{"compound": "monoclinic CuNiP₂O₇", "space_group": "C2, No. 5", "method": "r²SCAN+U", "shortest P–O bond length [Å]": 1.50, "shortest Ni–O bond length [Å]": 1.98, "shortest Cu–O bond length [Å]": 2.00}
{"compound": "Rb3Tl4Cl8", "space_group": "C2/m", "method": "r²SCAN+rVV10", "shortest Tl–Cl bond length [Å]": 2.84, "shortest Rb–Cl bond length [Å]": 3.21}
{"compound": "C7H6N6O6", "space_group": "P-1", "method": "r²SCAN+rVV10", "shortest H–N bond length [Å]": 1.01, "shortest C–H bond length [Å]": 1.08, "shortest O–N bond length [Å]": 1.22, "shortest C–N bond length [Å]": 1.31}
{"compound": "BaSr15Ca4", "space_group": "P4/mmm", "method": "r2SCAN", "shortest Sr–Ca bond length [Å]": 4.21, "closest Sr–Sr contact distance [Å]": 4.21, "shortest Ba–Sr bond length [Å]": 4.25}
{"compound": "Ba3SrS4", "space_group": "Cmmm", "method": "r²SCAN+rVV10", "shortest Sr–S bond length [Å]": 3.09, "shortest Ba–S bond length [Å]": 3.15}
{"compound": "hexagonal W₂MoTe₂S₄", "space_group": "P6̄m2, No. 187", "method": "r²SCAN+rVV10", "shortest W–S bond length [Å]": 2.43, "shortest Mo–Te bond length [Å]": 2.68}
{"compound": "orthorhombic Y-Mg-Cu compound YMg₄Cu", "space_group": "Cmmm, No. 65", "method": "r2SCAN", "shortest Mg–Cu bond length [Å]": 2.66, "shortest Y–Cu bond length [Å]": 2.93, "closest Mg–Mg contact distance [Å]": 3.05}
{"compound": "tetragonal BaCa₄Co₂N₄ (barium calcium cobalt nitride)", "space_group": "P4/ncc, No. 130", "method": "r2SCAN", "shortest Co–N bond length [Å]": 1.79, "shortest Ca–N bond length [Å]": 2.42, "shortest Ba–N bond length [Å]": 2.91}
{"compound": "orthorhombic Mo-Ni-Pt compound Mo₂Ni₃Pt₃", "space_group": "Immm, No. 71", "method": "r2SCAN", "closest Mo–Mo contact distance [Å]": 2.64, "shortest Ni–Pt bond length [Å]": 2.64}
{"compound": "triclinic Mn₂FeAlO₆ (manganese iron aluminum oxide)", "space_group": "P1, No. 1", "method": "r²SCAN+U", "shortest Al–O bond length [Å]": 1.86, "shortest Mn–O bond length [Å]": 1.89, "shortest Fe–O bond length [Å]": 1.94}
{"compound": "cubic Mg-Zr-Rh compound MgZrRh₂", "space_group": "Fm3̄m, No. 225", "method": "r2SCAN", "shortest Mg–Rh bond length [Å]": 2.76, "shortest Zr–Rh bond length [Å]": 2.76}
{"compound": "Ba2Ga3Al", "space_group": "Fmmm", "method": "r2SCAN", "closest Ga–Ga contact distance [Å]": 2.54, "shortest Ga–Al bond length [Å]": 2.58, "shortest Ba–Ga bond length [Å]": 3.61, "shortest Ba–Al bond length [Å]": 3.64}
{"compound": "tetragonal Zr-Ta-Ir compound ZrTa₂Ir₉", "space_group": "P4/mmm, No. 123", "method": "r2SCAN", "shortest Ta–Ir bond length [Å]": 2.72, "closest Ir–Ir contact distance [Å]": 2.74, "shortest Zr–Ir bond length [Å]": 2.77}
{"compound": "tetragonal KAuSe₂ (potassium gold selenide)", "space_group": "P4/mbm, No. 127", "method": "r²SCAN+rVV10", "shortest Au–Se bond length [Å]": 2.49, "shortest K–Se bond length [Å]": 3.43}
{"compound": "FeOCl-type titanium nitride iodide", "method": "r²SCAN+rVV10", "shortest Ti–N bond length [Å]": 2.00, "shortest Ti–I bond length [Å]": 2.81}
{"compound": "YMg14Ga", "space_group": "P-6m2", "method": "r2SCAN", "shortest Mg–Ga bond length [Å]": 3.06, "closest Mg–Mg contact distance [Å]": 3.08, "shortest Y–Mg bond length [Å]": 3.21}